Calculated properties

Cu3NbNi4O12 in Im-3, cubic / r2SCAN+U / hull distance: 180 meV/atom / density of states at the Fermi level: 0.20 per eV per atom / unenhanced Sommerfeld coefficient γ: 9.4 mJ/(mol K²) / mass density: 6.48 g/cm3
B2Fe5Si in I4/mcm, tetragonal, under 12 GPa / PBEsol+DMFT / electronic specific heat coefficient: 54.544 mJ/(mol K²)